First-principles data

r2SCAN+rVV10 with HSE06 band edges run on GdNbO4(010) contacted by Nb2B3(010) (remark: this method failed a lab check: a barrier's change between two metals on one substrate; 4f levels left out) finished: n-type barrier height = 0.66 eV, p-type barrier height = 4.52 eV
r2SCAN with HSE06 band edges run on Na on diamond(001) (remark: this method failed its lab check) finished: n-type barrier height = 3.90 eV, p-type barrier height = 1.39 eV
r2SCAN+rVV10 with HSE06 band edges run on R-3m SrSn2As2(0001) on Pnma NdRhO3(011) (remark: this method failed a lab check: a barrier's change between two metals on one substrate; 4f levels left out) finished: n-type barrier height = 0.97 eV, p-type barrier height = 1.29 eV
r2SCAN+rVV10 with HSE06 band edges run on AlInP2(100) [zincblende (110)] contacted by CoPt(001), fit 2 (remark: this method failed a lab check: a barrier's change between two metals on one substrate) finished: n-type barrier height = 1.23 eV, p-type barrier height = 0.958 eV
r2SCAN with HSE06 band edges run on HfGe2/AlN(000-1) (remark: this method failed its lab check) finished: n-type barrier height = 2.97 eV, p-type barrier height = 2.64 eV
r2SCAN with HSE06 band edges run on Tl/GaAs(110) (remark: this method failed a lab check: a barrier's change between two contacts on one III–V crystal; this method failed a lab check: a barrier's change between two nitrides or other such compounds on Si or Ge) finished: n-type barrier height = 0.857 eV, p-type barrier height = 0.368 eV
r2SCAN+rVV10 with HSE06 band edges run on ZnRh2O4(100) contacted by IrO2(110) (remark: this method failed a lab check: a barrier's change between two metals on one substrate) finished: n-type barrier height = 1.72 eV, p-type barrier height = 1.21 eV
r2SCAN+rVV10 with HSE06 band edges run on Au(111) on top of CaCO3(10−14) finished: n-type barrier height = 4.40 eV
r2SCAN+rVV10 with HSE06 band edges run on Al3Sc(111) on top of LaAlO3(10−10) finished: n-type barrier height = 1.22 eV
r2SCAN with HSE06 band edges run on HfC/Si(001) (remark: this method failed its lab check) finished: n-type barrier height = 0.36 eV, p-type barrier height = 0.76 eV
r2SCAN+rVV10 with HSE06 band edges run on Bi2Al4O9(001) contacted by body-centered cubic W(110), fit 2 (remark: this method failed a lab check: a barrier's change between two metals on one substrate) finished: n-type barrier height = 1.29 eV, p-type barrier height = 2.57 eV
r2SCAN with HSE06 band edges run on Fe/diamond(001) (remark: this method failed its lab check) finished: n-type barrier height = 4.03 eV, p-type barrier height = 1.26 eV [expt.: Fe on C (diamond): Schottky barrier for holes 0.54 eV ((001) face, hydrogen-terminated surface, I-V)]
r2SCAN+rVV10 with HSE06 band edges run on Rh(111) on Sr-ended SrSnO3(010) (orthorhombic perovskite structure) finished: n-type barrier height = 0.69 eV
r2SCAN+rVV10 with HSE06 band edges run on MgO(100) contacted by CrO2(100) (remark: this method failed a lab check: a barrier's change between two metals on one substrate) finished: n-type barrier height = 5.33 eV, p-type barrier height = 1.36 eV
r2SCAN with HSE06 band edges run on NiSi/Ga2AsP(001) (remark: this method failed a lab check: a barrier's change between two contacts on one III–V crystal; this method failed a lab check: a barrier's change between two nitrides or other such compounds on Si or Ge) finished: n-type barrier height = 1.02 eV, p-type barrier height = 0.786 eV
r2SCAN+rVV10 with HSE06 band edges run on Ni(111) on Al2O3(11−20) (corundum structure) finished: n-type barrier height = 3.41 eV [expt.: Ni on Al2O3 (amorphous): Schottky barrier for electrons 3.5 eV (ALD film on (100) Si, not crystallized, internal photoemission)]
r2SCAN+rVV10 with HSE06 band edges run on ZnSiO3(100) contacted by YB12(111) (remark: this method failed a lab check: a barrier's change between two metals on one substrate) finished: n-type barrier height = 2.20 eV, p-type barrier height = 3.35 eV
r2SCAN+rVV10 with HSE06 band edges run on SiGe(110) contacted by TiRu(110) (remark: this method failed a lab check: a barrier's change between two metals on one substrate) finished: n-type barrier height = 0.664 eV, p-type barrier height = 0.344 eV
r2SCAN with HSE06 band edges run on YNi3/AlAs(001) (remark: this method failed its lab check) finished: n-type barrier height = 0.44 eV, p-type barrier height = 1.55 eV
r2SCAN+rVV10 with HSE06 band edges run on ZnF2(110) contacted by MoP(10-10) (remark: this method failed a lab check: a barrier's change between two metals on one substrate) finished: n-type barrier height = 1.44 eV, p-type barrier height = 4.72 eV
r2SCAN+rVV10 with HSE06 band edges run on monolayer MoSSe (S side down) on Cd(10-10) (remark: this method failed a lab check: a barrier's change between two contacts, against spectra) finished: n-type barrier height = 0.271 eV, p-type barrier height = 1.676 eV
r2SCAN+rVV10 with HSE06 band edges run on Fm-3m TbAs(100) on Fm-3m SrSe(100) (remark: this method failed a lab check: a barrier's change between two metals on one substrate; 4f levels left out) finished: n-type barrier height = 1.53 eV, p-type barrier height = 1.41 eV
r2SCAN with hybrid band edges run on a-Ta0.9Ca0.1O2.35 deposited on GaN (remark: a learned potential made the glass; this method failed a lab check: barrier for electrons) finished: electron injection barrier = 1.472 eV
r2SCAN+rVV10 with HSE06 band edges run on RuAs2(101) contacted by CoPt(001) (remark: this method failed a lab check: a barrier's change between two metals on one substrate) finished: n-type barrier height = 0.386 eV, p-type barrier height = 0.612 eV
r2SCAN with HSE06 band edges run on Pt/InGaAs2(001) (remark: this method failed a lab check: a barrier's change between two contacts on one III–V crystal; this method failed a lab check: a barrier's change between two nitrides or other such compounds on Si or Ge) finished: n-type barrier height = -0.0406 eV, p-type barrier height = 0.559 eV
r2SCAN with HSE06 band edges run on Pb/BP(110) (remark: this method failed a lab check: a barrier's change between two contacts on one III–V crystal; this method failed a lab check: a barrier's change between two nitrides or other such compounds on Si or Ge) finished: n-type barrier height = 1.32 eV, p-type barrier height = 0.632 eV
r2SCAN with HSE06 band edges run on Ta3B4/InAlAs2(110) (remark: this method failed its lab check) finished: n-type barrier height = 0.27 eV, p-type barrier height = 1.09 eV
r2SCAN with hybrid band edges run on a-Ta0.6Zr0.4O2.3 deposited on GaN (remark: a learned potential made the glass; this method failed a lab check: barrier for electrons) finished: electron injection barrier = 1.30 eV
r2SCAN+rVV10 with HSE06 band edges run on Ca4P2O(101) contacted by MoB2(10-14) (remark: this method failed a lab check: a barrier's change between two metals on one substrate) finished: n-type barrier height = 0.93 eV, p-type barrier height = 1.10 eV
r2SCAN with hybrid band edges run on amorphous Al0.8Zr0.2O1.6 on Ge7Sn (remark: a learned potential made the glass; this method failed its lab check) finished: electron injection barrier = 3.314 eV, hole injection barrier = 3.587 eV
r2SCAN with HSE06 band edges run on Zr5Si3/H-terminated diamond(111) (remark: this method failed its lab check) finished: n-type barrier height = 4.43 eV, p-type barrier height = 0.87 eV
r2SCAN+rVV10 with HSE06 band edges run on Pt(111) on SrO(110) (rock salt structure) finished: n-type barrier height = 2.43 eV